compound; space group; theory; result
CuAlTe2; I-42d; r2SCAN+D3(BJ)-ATM; "unit-cell volume 432.4 Å³; number of formula units Z 4; volume per atom 27.03 Å³"
SrEu(CN2)Br2; Cm; r2SCAN; "unit-cell volume 318.2 Å³; number of atoms in the cell 14"
BaAu2As2; I4/mmm; r2SCAN; unit-cell volume (10 atoms) 234.6 Å³
Mg2ZrTiNi4Bi4; I-4; SevenNet-l3i5 (machine-learned potential); "unit-cell volume 488.9 Å³; number of formula units Z 2"
Se2SiO6; P2_1/c; PBEsol; "unit-cell volume 227.8 Å³; number of atoms in the cell 18"
nickel; Fm-3m; optB88-vdW; unit-cell volume (4 atoms) 43.22 Å³
Ti2Pt2AlSb; I-42d; PBEsol; unit-cell volume (24 atoms) 444.7 Å³
Nb4ZrC4; I4/m; PET-MAD-S 1.6 (machine-learned potential); unit-cell volume (18 atoms) 230.0 Å³